We ran PBE+U on Ag1 Cr1 Na2 O3 (P-1, No. 2) (remark: another spin order may be lower) and found that its total spin moment per formula unit is 3.00 μB.

We ran PBEsol+U on Np1 O1 Se1 (P4/nmm, No. 129) and found that its total magnetic moment per formula unit is 3.20 μB.

We ran DFT (r2SCAN) on Mn5 Ni1 Rh4 (P4/mmm, No. 123) and found that its net magnetic moment is 21.61 μB per formula unit.

When B6 Os3 W1 (P-6m2, No. 187) is calculated with DFT (r2SCAN), the total spin moment per formula unit is 0.00 μB.

We ran r²SCAN+rVV10 on Ag2 Ra1 Sn1 Te4 (Ama2, No. 40) and found that its magnetic moment is 0.00 μB/formula unit.

We ran DFT (r2SCAN) on H9 Zr8 (R32, No. 155) (remark: the magnetic order is undecided) and found that its magnetic moment per formula unit is 1.20 μB.

When Ba1 Mo2 O14 P4 (C2/c, No. 15) is calculated with r²SCAN+U, the total magnetic moment per formula unit is 3.00 μB.

We ran r²SCAN+rVV10 on NaTlBi (C2/m) and found that its magnetic moment is 0.00 μB per formula unit.

When Ti2Pt3Zn (C2/m) is calculated with r²SCAN+rVV10 (remark: other calculations of this phase find no net moment), the magnetic moment per formula unit is 0.83 μB.

When Co1 La2 Mg1 O6 (R-3, No. 148) is calculated with r²SCAN+U, the magnetic moment is 0.00 μB per formula unit.

We ran DFT-PBEsol on Hg5 Ti3 Zr1 (I4mm, No. 107) (remark: the magnetic order is undecided) and found that its magnetic moment per formula unit is 0.00 μB.

We ran r²SCAN+SOC on NiFe2ZnN (P4/mmm) (remark: another spin order may be lower) and found that its magnetic moment is 5.05 μB/formula unit.

When Mn1 O6 Ru1 Sr2 (P2/c, No. 13) is calculated with hybrid DFT (HSE06) (remark: the magnetic order is undecided), the net moment is 1.0 μB/formula unit.

When Ce1 Sn3 (Pm-3m, No. 221) is calculated with PBE+D3 (remark: in its own antiferromagnetic order), the magnetic moment per formula unit is 0.00 μB.

When Ac3 Cd1 Na1 O6 (R3m, No. 160) is calculated with DFT (r2SCAN), the magnetic moment is 0.00 μB/formula unit.

We ran DFT (LDA) on Au2 Mn1 Sn1 (Fm-3m, No. 225) and found that its magnetic moment is 4.05 μB/formula unit.

When Sn2 W3 (Pmma, No. 51) is calculated with DFT (r2SCAN), the total magnetic moment is 0.00 μB per formula unit.

We ran DFT (r2SCAN) on BaSF (Cmce) and found that its total spin moment is 0.00 μB/formula unit.

We ran DFT (r2SCAN) on Sc8RhSn2 (Immm) and found that its magnetic moment is 5.25 μB/formula unit.

When Pt4Ge2SiB (P21) is calculated with DFT-PBEsol, the total magnetic moment per formula unit is 0.00 μB.

When Ir15 Li2 Mo3 (Cmcm, No. 63) is calculated with DFT-PBEsol, the total spin moment per formula unit is 0.00 μB.

We ran r²SCAN+rVV10 on Bi1 Ge1 O5 Sn1 (P1, No. 1) and found that its total magnetic moment per formula unit is 0.00 μ_B.

When Co4 Ni2 Pd3 (C2/m, No. 12) is calculated with DFT-PBEsol, the net moment is 9.42 μB/formula unit.

We ran DFT (r2SCAN) on Ni1 P2 Ti1 (P6_3/mmc, No. 194) and found that its magnetic moment per formula unit is 0.00 μB.

We ran r²SCAN+U on Al1 O4 W1 (Cmmm, No. 65) and found that its net moment is 0.00 μB/formula unit.

When Be1 Hf1 Pt5 (P4/mmm, No. 123) is calculated with DFT (r2SCAN), the magnetic moment per formula unit is 0.00 μB.

When NP-LaPdSn is calculated with DFT (r2SCAN), the total magnetic moment per formula unit is 0.00 μB.

When L12 PtNi3 (Pm-3m, No. 221) is calculated with SCAN, the total spin moment is 2.95 μB per formula unit.

We ran DFT (r2SCAN) on Ba3 La9 N1 O15 (Pm, No. 6) and found that its net moment per formula unit is 0.00 μB.

We ran DFT (r2SCAN) on Ba1 Li1 N2 (Amm2, No. 38) and found that its net moment is 0.00 μB/formula unit.

When C15 NbCr2 (Fd-3m, No. 227) is calculated with vdW-DF2, the net moment per formula unit is 0.00 μB.

When Bi9 Lu6 Pb1 Te24 (R3m, No. 160) is calculated with DFT (r2SCAN), the total magnetic moment is 0.00 μB/formula unit.